Within r2SCAN+U, Cu2Mg3Co5O10 [P-1] is found to have a conventional cell volume (Z = 1) of 191.0 Å³ and a volume per atom of 9.550 Å³.
Within HSE06, Cu2InAlSe3S [P1] is found to have a conventional cell volume of 180.0 Å³ and a number of atoms in the cell of 8.
Within PBEsol, LaLuY2O6 [Pm] is found to have a conventional cell volume (10 atoms) of 137.6 Å³.
Within PET-OMat-S (machine-learned potential), InBSbAs [P3m1] is found to have a conventional cell volume (4 atoms) of 94.72 Å³ and a volume per atom of 23.68 Å³.
MoCo2 [Fd-3m] was studied in LDA (remark: doubtful), where its conventional cell volume equals 271.6 Å³, its number of atoms in the cell equals 24 and its volume per atom equals 11.32 Å³.
Sc4Pd5In [P4/mmm] was studied in SevenNet-l3i5 (machine-learned potential), where its conventional cell volume (Z = 1) equals 183.0 Å³.
Li2PrBr3 [R3m] was studied in r2SCAN, where its conventional cell volume (hexagonal axes) equals 416.9 Å³ and its number of atoms in the cell equals 18.
Within SOGGA11, Hf3SnO8 [P2] is found to have a conventional cell volume (Z = 1) of 148.7 Å³.